Formula; Space group; Method; Result
ZnC₂O₄; P2₁/c; r²SCAN+rVV10; volume of the unit cell (Z = 2) 140.7 Å³
NbCo₃; P6₃mc; PET-OMATPES (a learned potential that was trained on r²SCAN), at its own relaxed structure and not DFT's; unit cell volume (24 atoms) 304.3 Å³
CoAl3; R-3m; PBEsol; unit-cell volume (hexagonal axes, Z = 3) 168.4 Å³
MgPd2Zn; Fm-3m; r2SCAN; "volume of the unit cell 234.5 Å³; number of formula units Z 4"